| formula | symmetry | theory | volume-normalised absorption cross-section of a small spherical particle in water over 400–700 nm [μm²/μm³] | volume-normalised absorption cross-section of a small spherical particle in water over 700–1350 nm [μm²/μm³] |
|---|---|---|---|---|
| Ga3RhRu2 | P4/mmm | r²SCAN | 16 | 9.7 |
| Ga3GeIr4Sr2 | P-4m2 | r²SCAN | 17 | 5.3 |
| Pt7Ru | Fm-3m | r²SCAN | 9.4 | 1.6 |
| AlIn2Pd3Zr3 | Amm2 | r²SCAN | 14 | 3.6 |